{"compound": "Zn2CdBeSe4", "space_group": "No. 160", "method": "SevenNet-0 (machine-learned potential)", "Hill shear modulus [GPa]": 20.16, "VRH Young's modulus [GPa]": 54.24, "C11 [GPa]": 85.76, "C12 [GPa]": 43.70, "C13 [GPa]": 39.76, "C33 [GPa]": 110.5}
{"compound": "Na4TlCl5", "space_group": "No. 71", "method": "vdW-DF-cx", "Hill shear modulus [GPa]": 12.35, "VRH Young's modulus [GPa]": 31.58, "Hill-averaged Poisson ratio": 0.278, "aggregate compressional wave velocity V_P [km/s]": 3.589, "transverse acoustic velocity v_T in polycrystalline form [km/s]": 1.990}
{"compound": "Sn2Rh3Ba", "space_group": "No. 191", "method": "SevenNet-0 (machine-learned potential)", "Hill shear modulus [GPa]": 37.12, "VRH Young's modulus [GPa]": 98.33, "C11 [GPa]": 117.9, "C12 [GPa]": 56.55, "C13 [GPa]": 86.90, "C33 [GPa]": 200.0}
{"compound": "Al2MnY", "space_group": "No. 63", "method": "PET-OMat-S (machine-learned potential)", "Hill shear modulus [GPa]": 43.72, "VRH Young's modulus [GPa]": 108.1, "Hill-averaged Poisson ratio": 0.237, "aggregate compressional wave velocity V_P [km/s]": 5.402, "transverse acoustic velocity v_T in polycrystalline form [km/s]": 3.173, "Debye temperature from elastic constants [K]": 393.0}
{"compound": "CuCs4KO2Se", "space_group": "No. 123", "method": "MACE-MPA-0 (machine-learned potential)", "Hill shear modulus [GPa]": 8.61, "VRH Young's modulus [GPa]": 22.77, "C11 [GPa]": 35.02, "C12 [GPa]": 10.91, "C13 [GPa]": 12.47, "C33 [GPa]": 54.19}
{"compound": "Hg2Sr3P4", "space_group": "No. 12", "method": "PBEsol", "Hill shear modulus [GPa]": 31.29, "VRH Young's modulus [GPa]": 78.96, "Hill-averaged Poisson ratio": 0.262, "aggregate compressional wave velocity V_P [km/s]": 4.000, "transverse acoustic velocity v_T in polycrystalline form [km/s]": 2.272, "Debye temperature from elastic constants [K]": 260.8}
{"compound": "PtHfBa2O6", "space_group": "No. 225", "method": "r2SCAN", "Hill shear modulus [GPa]": 102.1, "VRH Young's modulus [GPa]": 257.6, "C11 [GPa]": 359.4, "C12 [GPa]": 90.44, "C44 [GPa]": 84.82}
{"compound": "MnNb15", "space_group": "No. 65", "method": "MACE-MPA-0 (machine-learned potential)", "Hill shear modulus [GPa]": 22.64, "VRH Young's modulus [GPa]": 64.95, "Hill-averaged Poisson ratio": 0.435, "aggregate compressional wave velocity V_P [km/s]": 4.816, "transverse acoustic velocity v_T in polycrystalline form [km/s]": 1.638, "Debye temperature from elastic constants [K]": 212.4}
{"compound": "ordered Cd0.2Hg0.4Zn0.4S", "space_group": "No. 160", "method": "PET-OMat-S (machine-learned potential)", "Hill shear modulus [GPa]": 20.84, "VRH Young's modulus [GPa]": 55.61, "C11 [GPa]": 80.11, "C12 [GPa]": 41.45, "C13 [GPa]": 39.36, "C33 [GPa]": 106.5}
{"compound": "Zn3BeSeTe2S", "space_group": "No. 25", "method": "PET-MAD-S 1.6+D3(BJ) (machine-learned potential)", "Hill shear modulus [GPa]": 32.15, "VRH Young's modulus [GPa]": 82.09, "max. Γ phonon freq. (computed cell) [cm-1]": 479.2, "mixing enthalpy with respect to Pmm2 BeZn3SeTe3 and Pmm2 BeZn3SeS3 [meV atom⁻¹]": 35.61, "Hill-averaged Poisson ratio": 0.277, "aggregate compressional wave velocity V_P [km/s]": 4.475}
{"compound": "InCaO2I", "space_group": "No. 12", "method": "MACE-MPA-0 (machine-learned potential)", "Hill shear modulus [GPa]": 20.09, "VRH Young's modulus [GPa]": 53.36, "Hill-averaged Poisson ratio": 0.328, "aggregate compressional wave velocity V_P [km/s]": 4.010, "transverse acoustic velocity v_T in polycrystalline form [km/s]": 2.029, "Debye temperature from elastic constants [K]": 244.1}
{"compound": "cadmium(II) sulfide", "space_group": "No. 136", "method": "PBEsol", "Hill shear modulus [GPa]": 10.46, "VRH Young's modulus [GPa]": 29.53, "C11 [GPa]": 58.12, "C12 [GPa]": 52.02, "C13 [GPa]": 49.72, "experimental value": "CdS (hexagonal, P63mc): shear modulus = 15 GPa (polycrystal, 293 K), Young's modulus = 42 GPa (polycrystal, 293 K)"}
{"compound": "Al5Ni4Ru", "space_group": "No. 12", "method": "SevenNet-l3i5 (machine-learned potential)", "Hill shear modulus [GPa]": 47.93, "VRH Young's modulus [GPa]": 131.6, "Hill-averaged Poisson ratio": 0.373, "aggregate compressional wave velocity V_P [km/s]": 6.139, "transverse acoustic velocity v_T in polycrystalline form [km/s]": 2.760, "Debye temperature from elastic constants [K]": 400.2}
{"compound": "AlInS2Se", "space_group": "No. 36", "method": "MACE-MPA-0+D3(BJ) (machine-learned potential)", "Hill shear modulus [GPa]": 20.51, "VRH Young's modulus [GPa]": 52.43, "Hill-averaged Poisson ratio": 0.278}
{"compound": "GaRhNbLi", "space_group": "No. 216", "method": "MACE-MPA-0 (machine-learned potential)", "Hill shear modulus [GPa]": 88.10, "VRH Young's modulus [GPa]": 226.6, "C11 [GPa]": 254.1, "C12 [GPa]": 137.5, "C44 [GPa]": 116.2, "Hill-averaged Poisson ratio": 0.286}
{"compound": "Bi2ZnK2Rb2", "space_group": "No. 166", "system": "at the lattice parameters of Cs2K2ZnBi2", "method": "PET-OMat-S (machine-learned potential)", "Hill shear modulus [GPa]": 4.91, "VRH Young's modulus [GPa]": 12.24, "C11 [GPa]": 15.49, "C12 [GPa]": 4.51, "C13 [GPa]": 2.69, "C33 [GPa]": 22.19}
{"compound": "Mo4Cr3Nb2", "space_group": "No. 164", "method": "MACE-MPA-0 (machine-learned potential)", "Hill shear modulus [GPa]": 88.90, "VRH Young's modulus [GPa]": 241.1, "C11 [GPa]": 392.7, "C12 [GPa]": 200.9, "C13 [GPa]": 245.2, "C33 [GPa]": 349.5}
{"compound": "MoZr2Ge2", "space_group": "No. 127", "method": "PET-OMAD-S (machine-learned potential)", "Hill shear modulus [GPa]": 96.67, "VRH Young's modulus [GPa]": 240.1, "C11 [GPa]": 277.5, "C12 [GPa]": 125.6, "C13 [GPa]": 87.84, "C33 [GPa]": 245.4}
{"compound": "SnBaLi2O4", "space_group": "No. 121", "method": "rigid-ion Morse (force field)", "Hill shear modulus [GPa]": 21.14, "VRH Young's modulus [GPa]": 57.57, "C11 [GPa]": 131.7, "C12 [GPa]": 66.52, "C13 [GPa]": 36.05, "C33 [GPa]": 99.50}
{"compound": "ordered AgHgScTe0.5S2.5", "space_group": "No. 1", "method": "PET-OMAD-S (machine-learned potential)", "Hill shear modulus [GPa]": 9.33, "VRH Young's modulus [GPa]": 26.48, "Hill-averaged Poisson ratio": 0.420, "aggregate compressional wave velocity V_P [km/s]": 3.506, "transverse acoustic velocity v_T in polycrystalline form [km/s]": 1.305, "Debye temperature from elastic constants [K]": 150.5}
{"compound": "ordered HgS0.25Te0.75", "space_group": "No. 8", "method": "PBEsol", "Hill shear modulus [GPa]": 13.09, "VRH Young's modulus [GPa]": 35.71, "max. Γ phonon freq. (computed cell) [cm-1]": 225.7, "Hill-averaged Poisson ratio": 0.364, "aggregate compressional wave velocity V_P [km/s]": 2.793, "transverse acoustic velocity v_T in polycrystalline form [km/s]": 1.290}
{"compound": "Pd7Hg", "space_group": "Fm-3m", "method": "PBEsol", "Hill shear modulus [GPa]": 53.50, "VRH Young's modulus [GPa]": 146.6, "C11 [GPa]": 231.2, "C12 [GPa]": 167.4, "C44 [GPa]": 75.63, "Hill-averaged Poisson ratio": 0.370}
{"compound": "PbAgY", "space_group": "No. 194", "method": "SevenNet-0 (machine-learned potential)", "remark": "doubtful: it relaxed to a cell whose proportions differ from the given one's by over 8%", "Hill shear modulus [GPa]": 19.37, "VRH Young's modulus [GPa]": 53.00, "C11 [GPa]": 106.8, "C12 [GPa]": 71.42, "C13 [GPa]": 49.69, "C33 [GPa]": 72.23}
{"compound": "Bi3Sc4Se", "space_group": "No. 65", "method": "PET-OMAD-S (machine-learned potential)", "Hill shear modulus [GPa]": 36.52, "VRH Young's modulus [GPa]": 93.04, "Hill-averaged Poisson ratio": 0.274, "aggregate compressional wave velocity V_P [km/s]": 3.957, "transverse acoustic velocity v_T in polycrystalline form [km/s]": 2.208, "Debye temperature from elastic constants [K]": 251.8}